DFT results

YSc2GaC (P4/mmm) by DFT-r2SCAN -> conventional cell volume (Z = 1) 97.63 Å³, volume per atom 19.53 Å³
ZrTiMn3Si (P63mc) by DFT-r2SCAN -> conventional cell volume 176.3 Å³, number of atoms in the cell 12
CdSnAs2 (P-4m2) by SevenNet-0 (machine-learned potential) -> conventional cell volume (Z = 1) 118.1 Å³, volume per atom 29.51 Å³
MgSnP2 (R3m) by PET-MAD-S 1.6 (machine-learned potential) -> conventional cell volume (hexagonal axes, Z = 3) 303.5 Å³
τ-Zr2Ni21B6 by DFT-r2SCAN -> conventional cell volume 1157 Å³, number of formula units Z 4
Cu2STe (P-4m2) by r2SCAN-L -> conventional cell volume 83.85 Å³, number of formula units Z 1, volume per atom 20.96 Å³
WSSe (R3m) by SCAN+rVV10 -> conventional cell volume (hexagonal axes, 18 atoms) 347.2 Å³, volume per atom 19.29 Å³
CoP (Pnma) by SevenNet-0 (machine-learned potential) -> conventional cell volume (Z = 4) 91.96 Å³
Hf6TaIn3C6Bi2 (P-3m1) by r2SCAN+rVV10 -> conventional cell volume (18 atoms) 310.3 Å³
Y2FeS5 (P1) by r2SCAN+rVV10 -> conventional cell volume (Z = 10) 1554 Å³
Co7P25 (R-3) by DFT-r2SCAN -> conventional cell volume (hexagonal axes) 1393 Å³, number of formula units Z 3, volume per atom 14.51 Å³
NbMo4 (I4/mmm) by MACE-MPA-0 (machine-learned potential) -> conventional cell volume 165.2 Å³, number of atoms in the cell 10, volume per atom 16.52 Å³
L10 PdCu (P4/mmm) by DFT-r2SCAN -> conventional cell volume 26.56 Å³, number of atoms in the cell 2
FePtAgCu (I-4m2) by DFT-PBEsol -> conventional cell volume 109.8 Å³, number of formula units Z 2
ScGa2Zr3N6 (C2/m) by DFT-r2SCAN -> conventional cell volume (24 atoms) 274.3 Å³
Ca3Mg2Ag (P4/mmm) by DFT-r2SCAN -> conventional cell volume 174.4 Å³, number of formula units Z 1, volume per atom 29.07 Å³